DFT results

Formula; Space group; System; Method; Remark; Result
triclinic C10H10ClNO3; P-1, No. 2; -; r2SCAN+rVV10; -; "effective hole mass at 5 degrees from the direction perpendicular to the a–c plane 5.5 m₀; mh* (10° from a) 11 m₀; effective mass of holes at 10° to the ab-plane normal 20 m₀"
rhombohedral PtCu6 intermetallic; R-3m, No. 166; (10-11) facet, 6.9 Å thin film; r²SCAN; -; average DOS within approximately ±0.2 eV of the Fermi level 0.309 states/eV per atom
monoclinic Cu3O5B; P2_1/c, No. 14; -; HSE; -; theoretical VBM–CBM gap 1.13 eV
monolayer Bi2Se3 on AuIn2(111); -; -; r2SCAN+rVV10 with HSE06 band edges; this method failed a lab check: a barrier's change between two contacts, against spectra; p-type Schottky barrier height 1.779 eV
Y3CoAl3Sn2; P-62m; -; r²SCAN; -; "average partial charge on yttrium by Bader partitioning 1.55 e; average partial charge on cobalt by Bader partitioning -2.11 e; average partial charge on aluminum by Bader partitioning 0.47 e; average partial charge on tin by Bader partitioning -1.99 e"
amorphous HfAl2O5; -; Ca on Hf's site; HSE; "this method missed its lab check; a learned potential made the glass"; site-to-site standard deviation of the vertical transition level (-1 → -2) relative to the valence band maximum 0.27 eV
trigonal tin germanide SnGe5; P3m1, No. 156; at a pressure of 3 GPa; r²SCAN; -; cell volume per atom 23.8 A^3/atom
MoRh2B4; Immm; -; r²SCAN; -; "ε′(633 nm) 4.8; Im(ε) at 633 nm 26"
orthorhombic Tb3Rh3Ga8 intermetallic; Immm, No. 71; -; r²SCAN; -; bulk modulus B 105 GPa
LaMnGaO5; Pbam; -; r2SCAN+U; -; "hole effective mass along b 1.7 m₀; hole effective mass along [001] 3.3 m₀; m*h,a 9.6 m₀"
rhombohedral Ir3Co4 intermetallic; R-3m, No. 166; (11-20) facet, 3.9 Å thin film; r²SCAN; -; net magnetization 1.17 μB/atom
tetragonal Zr3Ru2Ir intermetallic; P4/mmm, No. 123; -; r²SCAN; -; "electronic density of states N(EF) with SO coupling 0.44 per eV per atom; cohesive energy per atom with spin-orbit coupling (SOC) 6.66 eV/atom"
orthorhombic Ba2PtSn3 intermetallic; Pmm2, No. 25; -; r²SCAN; -; "Fermi-level DOS projected onto Ba 5d orbitals (per eV per Ba atom) 0.44; Fermi-level DOS projected onto Pt 5d orbitals (per eV per Pt atom) 0.34; Fermi-level DOS projected onto Sn 5s orbitals (per eV per Sn atom) 0.022; Fermi-level DOS projected onto Sn 5p orbitals (per eV per Sn atom) 0.42"
ZnInAlO4; Cmcm; holes; r2SCAN + spin-orbit coupling; -; maximum PF/τ at 300 K with a Seebeck coefficient of at least 100 μV/K in magnitude 10 ×10¹⁰ W/(m K² s)
C9H16O4; C2/c; -; r2SCAN+rVV10; -; energy separation ΔE to the next valence band 0.00 eV
tetragonal plutonium ruthenium platinum silicide Pu2RuPt3Si4; P-4m2, No. 115; -; r²SCAN; -; magnitude of the spin contribution to the plutonium magnetic moment in the presence of SOC 4.65 μ_B
tetragonal PrHfPd6 intermetallic; P4/mmm, No. 123; (001) facet; r²SCAN; -; "r²SCAN ΔE_ads(H) -0.88 eV; r²SCAN ΔE_ads(N) 0.25 eV; E_ads(H) − E_ads(N) (r2SCAN) -1.125 eV"
KScCr2O8; P-3m1; -; HSE; -; theoretical VBM–CBM gap 3.70 eV
tetragonal Sr3GeO5; P4/ncc, No. 130; missing Ge atom, in the growth limit that most favours this defect; r2SCAN with HSE06 band edges; -; formation energy at the VBM for charge state -4 12.45 eV
tetragonal PdNiAu6 intermetallic; I4/mmm, No. 139; (100) facet, 8.1 Å thin film; HISS; -; theoretical VBM–CBM gap 0.00 eV
trigonal SnSb4Te7; P-3m1, No. 164; -; r2SCAN+rVV10; may be too low, without LO-TO splitting; high-frequency edge of the phonon DOS 170 cm⁻¹
orthorhombic sodium cadmium bromide Na2CdBr4; Cmmm, No. 65; -1.5% uniaxial strain parallel to [001]; mTASK; -; theoretical VBM–CBM gap 5.35 eV
monoclinic thallium silver copper bromide TlAgCuBr3; P2_1/m, No. 11; -; r2SCAN+rVV10; -; "absolute value of the nuclear quadrupole coupling constant of copper 6.58 MHz; frequency of the uppermost Cu NQR line 3.29 MHz"
tetragonal strontium palladium platinum germanide SrPdPtGe2; P4/nmm, No. 129; -; r²SCAN; -; "unscreened free-electron (Drude) plasma energy 4.67 eV; minimum Drude plasma frequency over polarization directions 2.98 eV; lowest bulk plasmon energy 13.10 eV; localized surface plasmon resonance quality factor −ε1/ε2 at 633 nm 1.0; percentage of solar radiation absorbed by an opaque slab 34 %; visible light transmission (VLT) through a 10 nm film 40 %"
cubic HoRh intermetallic; Pm-3m, No. 221; (100) facet, top layer half a plane of Rh, then Ho; r²SCAN; -; work function φ 3.62 eV
orthorhombic Sr2CaBi2 intermetallic; Cmc2_1, No. 36; -; LDA; doubtful: it includes the strain energy of another functional's geometry; ΔHf -1.00 eV/atom
monoclinic tungsten pentoxide (W2O5); P2/m, No. 10; -; r2SCAN+U; -; "theoretical density 7.89 g cm⁻³; E_hull (compound itself excluded from the hull) 46 meV per atom; density of states at the Fermi energy 0.13 per eV per atom"
cubic calcium gold oxide Ca3AuO; Pm-3m, No. 221; -; r²SCAN; -; g(EF) 0.36 per eV per atom
Ca2SnS4; Cmmm; at 300 K; r2SCAN+rVV10; -; "median MFP of heat-carrying phonons 26 nm; median velocity of the phonons responsible for heat conduction 2.7 km s⁻¹; thermal-conductivity-weighted median phonon lifetime 10 ps"
triclinic BaCuC2O6; P-1, No. 2; -; r2SCAN+U; -; "5p-projected electron count per Ba site in the occupied bands 6.0; band center ε_5p − E_VBM of occupied Ba states -10.59 eV; 3d-projected electron count per Cu site in the occupied bands 9.2; band center ε_3d − E_VBM of occupied Cu states -3.36 eV; 2p-projected electron count per C site in the occupied bands 1.4; band center ε_2p − E_VBM of occupied C states -6.08 eV"
tetragonal strontium orthosilicate (Sr2SiO4); I4/mmm, No. 139; -; r²SCAN; -; cell volume per atom 12.0 A^3/atom
tetragonal AlTiTa intermetallic; P4/nmm, No. 129; -; GGA-PBEsol; -; "average DOS within approximately ±0.2 eV of the Fermi level 0.974 states/eV per atom; isotropic shear modulus μ (Hill approximation) 56.76 GPa; VRH Young's modulus 149.4 GPa; elastic stiffness constant C11 186.2 GPa; elastic stiffness constant C12 94.51 GPa; elastic stiffness constant C13 117.6 GPa"